Simulation summary

compound & symmetry & system & method & remark & result \\
\hline
BaYPt$_2$ & P4/mmm & - & PBEsol+SOC & - & density of states within about 0.2 eV of the Fermi level 0.485 states/eV per atom; mean Fermi velocity 5.352 10⁵ m/s \\
MgZr2Sn & P4/mmm & - & r²SCAN & - & energy of formation -0.34 eV per atom \\
CaIrZn & Imma & - & N12 & - & density of states within about 0.2 eV of the Fermi level 0.741 states/eV per atom \\
stibivanite (VSb$_2$O$_5$) & C2/c & - & r2SCAN+U & - & mean Bader charge (V) 2.09 e; mean Bader charge (Sb) 1.97 e; mean Bader charge (O) -1.21 e \\
La3CrN5 & I4/mcm & - & r²SCAN & - & electrons per atom (filled shells, La 5d) 1.4; band centre from the valence band top (filled shells, La 5d) -2.78 eV; electrons per atom (filled shells, La 4f) 0.2; band centre from the valence band top (filled shells, La 4f) -1.70 eV; electrons per atom (filled shells, Cr 3d) 4.1; band centre from the valence band top (filled shells, Cr 3d) -4.19 eV \\
SrMgB$_2$O$_5$ & P2$_1$/c & F substituting for O, site 4e at 0.13 0.18 0.88, in the growth that favours it most & r2SCAN with HSE06 band edges & - & formation energy with Fermi level at valence band top (charge +1) -2.41 eV; formation energy with Fermi level at valence band top (charge 0) 2.84 eV; formation energy with Fermi level at valence band top (charge -1) 6.94 eV \\
Ba3CoSn2O9 & P-3m1 & - & r²SCAN & - & Curie Weiss temperature -261 K \\
Bi(01$\bar{1}$2)/1L GaTe & - & - & r2SCAN+rVV10 with HSE06 band edges & this method failed a lab check: a barrier's change between two contacts, against spectra & electron barrier 0.515 eV; hole barrier 1.608 eV \\
columbite-(Fe) (iron(II) niobate) & - & - & r2SCAN+U & In frozen waves, with the same functional and other k-points, the mode nearest to the one at 92i cm⁻¹ lies at 106i, so that frequency is doubtful & percent change of axes for 1 percent of volume (a) 0.29; percent change of axes for 1 percent of volume (b) 0.41; percent change of axes for 1 percent of volume (c) 0.30 \\
YCr$_2$SbO$_8$ & P2$_1$ & - & r2SCAN+U & - & net moment 0.17 μB per atom \\
rock-salt ZrC & Fm-3m & -1.5% biaxial strain in the (110) plane & PET-OMAD-S (machine-learned potential) & - & energy relative to the unstrained cell 8.168 meV/atom; mean in-plane stress, positive in tension -7.000 GPa \\
La$_3$Ir$_7$Ga$_2$ & R$\bar{3}$m & - & r²SCAN & - & states at the Fermi level 0.59 per eV per atom \\
stannite Cu2HgGeTe4 & I-42m & - & r2SCAN+rVV10 & - & states at the Fermi level per eV per atom of its element (Cu 3d) 0.029; states at the Fermi level per eV per atom of its element (Hg 5d) 0.003; states at the Fermi level per eV per atom of its element (Ge 4s) 0.006; states at the Fermi level per eV per atom of its element (Ge 4p) 0.004; states at the Fermi level per eV per atom of its element (Te 5s) 0.001; states at the Fermi level per eV per atom of its element (Te 5p) 0.038 \\
ThAuSi & P$\bar{6}$m2 & - & r²SCAN & - & theoretical band gap 0.00 eV \\
InSbS4 & P2/m & -0.5% uniaxial strain along [010] & r2SCAN+D3(BJ) & - & volume 22.9 Å³ per atom \\
Si$_{40}$N$_{40}$O$_{20}$ glass & - & Eu substituting for Si, mean over sites & HSE & this method missed its lab check in oxides; a learned potential made the glass & vertical level above valence band (charge -1 to -2) 4.33 eV; vertical level below conduction band (charge -1 to -2) 0.36 eV; vertical level above valence band (charge -2 to -1) 2.65 eV; vertical level below conduction band (charge -2 to -1) 2.03 eV \\